Computed values

A neutral vacancy on the La sublattice in La1 O3 in Cmcm (La-rich) was studied in r2SCAN, where its formation energy equals 12.73 eV.

the Ir-Pt-Ga compound IrPtGa₂ in P4/mmm was studied in r2SCAN, where its width of hyperbolic range equals 0.00 eV and its mean interband ε2 from 800 to 2500 nm equals 17.

Within HSE06, a Ru-for-Hf substitution in a-Hf₃₃.₃₃O₆₆.₆₇ (at.%) (average over sites) (remark: this method missed its lab check; a learned potential made the glass) is found to have a vertical level above valence band (charge -2 to -1) of 2.51 eV and a vertical level below conduction band (charge -2 to -1) of 3.11 eV.

the Y-Ni-Ga compound YNiGa₅ in P4/mmm was studied in r2SCAN, where its resistivity at 300 K equals 17.0 μΩ cm.

Within HSE06, disodium selenate in Fddd is found to have a calculated least direct gap of 5.77 eV.

Within r2SCAN, Mn4Co8Ga3Si in R-3m is found to have a field gradient Vzz (Si) of -0.70 ×10²¹ V/m² and a field gradient's asymmetry (Si) of 0.00.

Within r2SCAN, the sodium copper iodide Na₄CuI₅ in Immm is found to have a formation energy of -1.27 eV/atom.

the W-Mo-Pt-Al compound WMoPtAl₉ in P312 was studied in MACE-MPA-0 (machine-learned potential) (remark: without LO-TO splitting), where its highest zone-center phonon equals 327 cm-1.

N7 Si4 Sr1 Y1 in P6₃mc was studied in r2SCAN, where its field gradient Vzz (Sr) equals 0.065 ×10²¹ V/m², its field gradient's asymmetry (Sr) equals 0.00, its quadrupole coupling size (Sr) equals 0.478 MHz, its highest NQR line (Sr) equals 0.080 MHz, its field gradient Vzz (Y) equals -1.45 ×10²¹ V/m² and its field gradient's asymmetry (Y) equals 0.00.

the Hf-Zr-In compound Hf₂ZrIn₃ in Cmmm was studied in OFR2, where its density of states within about 0.2 eV of the Fermi level equals 0.591 states/eV per atom.

Within PBEsol, the Sc-W-Mn compound ScWMn₂ in Fm3̄m is found to have a density of 10.35 g/cm³, an energy above competing phases of 119 meV/atom and a states at Fermi level of 0.81 per eV per atom.

the barium silver phosphide BaAg₂P₄ in Fddd was studied in r2SCAN, where its electrons per atom (filled shells, Ba 5p) equals 6.0, its band centre from the Fermi level (filled shells, Ba 5p) equals -14.00 eV, its electrons per atom (filled shells, Ag 4d) equals 9.8, its band centre from the Fermi level (filled shells, Ag 4d) equals -5.27 eV, its electrons per atom (filled shells, P 3p) equals 3.9 and its band centre from the Fermi level (filled shells, P 3p) equals -4.25 eV.